Simulation summary

- Rb₂IrTe₃O₁₂ (C2/m): HSE06 calculated lowest direct bandgap 1.61 eV
- Mg₈Ag (I4/mmm): r2SCAN mass density 2.61 g/cm³
- B1 silver(I) bromide: r2SCAN constant-volume specific heat (Cv, 298 K) 0.262 kJ/(kg K)
- Pd₄Te (P4̄2₁c): r2SCAN formation energy per atom -0.2 eV/atom